DFT results

| Formula | Space group | Case | Theory | Remark | Result |
|---|---|---|---|---|---|
| CoPd2Sc4Zn | #166 | - | r²SCAN+rVV10 | - | density of states within about 0.2 eV of the Fermi level 0.568 states/eV per atom |
| PtP2O6 | Pmna | - | DFT-r2SCAN | - | nearest neighbours (P–O) 1.50 Å; nearest neighbours (Pt–O) 2.01 Å |
| Ibam SiS2(100) on P63/mmc MoTe2(0001) | - | - | r²SCAN+rVV10 with HSE06 band edges | - | valence offset (film less substrate) -1.77 eV; conduction offset (film less substrate) 0.900 eV |
| Au4In | #87 | (100)-oriented surface, film thickness 9.9 Å | r²SCAN+D3(BJ) | - | density of states within about 0.2 eV of the Fermi level 0.278 states/eV per atom |
| Ba | #225 | - | DFT-r2SCAN | - | nearest neighbours (Ba–Ba) 4.56 Å |
| Ba2UO2(PO4)2 | P-1 | - | DFT-r2SCAN | - | elastic constant (C11) 100 GPa; elastic constant (C12) 33.3 GPa; elastic constant (C13) 50.4 GPa; elastic constant (C22) 54.8 GPa; elastic constant (C23) 41.1 GPa; elastic constant (C33) 85.6 GPa |
| BeBr4NaRb | #11 | - | r²SCAN+rVV10 | - | mean Bader charge (Rb) 0.86 e; mean Bader charge (Na) 0.89 e; mean Bader charge (Be) 1.69 e; mean Bader charge (Br) -0.86 e |
| ordered Hf0.75Ti0.25O2 | #121 | Cl substituting for O (Cl_{O}), Wyckoff site 8i, x = 0.22, y = 0.22, z = 0.41 | DFT-HSE06 | - | transition level above valence band (+1/0) 4.41 eV; transition level below conduction band (+1/0) 0.75 eV |
| CdO6Rb2Se2 | #166 | Cd-on-Rb antisite (Cd_{Rb}) | r²SCAN with HSE06 band edges | - | unpaired electrons (charge +1) 0.00; unpaired electrons (charge 0) 1; unpaired electrons (charge -1) 0.00 |
| B3CsGeO7 | #33 | (120)-oriented surface | DFT-r2SCAN | - | surface ionization energy 5.91 eV |
| MgNiGa2 | Cmcm | - | DFT-r2SCAN | - | bulk modulus 95 GPa |
| ordered Si0.5Ge0.5 | #166 | under biaxial strain of +0.75% in the (0001) plane | WC | - | energy relative to the unstrained cell 1.401 meV/atom; mean in-plane stress, positive in tension 1.415 GPa |
| AgAlCdTe3 | #8 | H interstitial (H_{i}) | DFT-HSE06 | - | transition level above valence band (+1/-1) 0.53 eV; transition level below conduction band (+1/-1) 0.80 eV |
| AgBO2 | C2/m | - | DFT-r2SCAN | - | electron Frohlich coupling 2.25; electron polaron binding 113 meV; electron polaron mass 1.1 m_e; hole Frohlich coupling 3.77; hole polaron binding 195 meV; hole polaron mass 5.6 m_e |
| AlInO3 | #194 | 300 K | DFT-r2SCAN | - | frequency below which heat is carried in 100 nm grains (50%) 144 cm-1; frequency below which heat is carried in 100 nm grains (90%) 346 cm-1 |
| Au4CaCd2 | #139 | - | DFT-r2SCAN | - | plasma frequency 5.49 eV; rms Fermi velocity 8.90 ×10⁵ m/s; resistivity times mean free path 16.5 ×10⁻¹⁶ Ω m²; lowest plasma frequency 5.21 eV; highest plasma frequency 5.62 eV; resistivity times mean free path along best axis 15.7 ×10⁻¹⁶ Ω m² |
| Ca2O6PbW | #12 | - | HSEsol | - | theoretical band gap 2.54 eV |
| MoNb7 | #139 | - | rev-vdW-DF2 | - | density of states within about 0.2 eV of the Fermi level 1.276 states/eV per atom |
| beta-O5SV | #62 | 300 K | r²SCAN+U | - | frequency below which heat is carried in 100 nm grains (50%) 90 cm-1; frequency below which heat is carried in 100 nm grains (90%) 395 cm-1 |
| Cs4S3Se2Te | #1 | P1 ordering, 25% unlike pairs | LC-ωPBE | doubtful: a label or description may not fit the structure that was computed | theoretical band gap 6.88 eV |
| FeSi2 | #123 | (110)-oriented surface, film thickness 9.5 Å | DFT-r2SCAN | - | density of states within about 0.2 eV of the Fermi level 0.427 states/eV per atom |
| RhSbAs | P21/c | O on As's site | r²SCAN with HSE06 band edges | further charges may be stable | transition level above valence band (+1/-1) 0.40 eV; transition level below conduction band (+1/-1) 0.19 eV |
| Hf2Ru3Sc | #123 | - | DFT-r2SCAN | - | resistivity times mean free path along worst axis 14.5 ×10⁻¹⁶ Ω m² |
| LaAg2PuO2Se2 | P4mm | - | DFT-r2SCAN | - | electron effective mass 2.70 electron masses |